First-principles data

naquite (iron monosilicide), Sb in dilute solid solution / r²SCAN (remark: it replaces Si) / E_sol at the solubility limit 2.22 eV / relaxation volume ΔV_rel 10.1 Å³ per solute atom
Ti3GaN2 (space group P63/mmc), Bi in dilute solid solution / r²SCAN (remark: it replaces Ga) / E_sol at the solubility limit 0.56 eV / relaxation volume ΔV_rel 6.0 Å³ per solute atom
GaNb3C (space group Cmcm), Se in dilute solid solution / r²SCAN (remark: it replaces Ga) / E_sol at the solubility limit 0.50 eV / relaxation volume ΔV_rel -1.0 Å³ per solute atom
TiVN2 (space group P4/mmm), dilute Al solute / r²SCAN (remark: it replaces V) / E_sol at the solubility limit 0.59 eV / relaxation volume ΔV_rel -1.1 Å³ per solute atom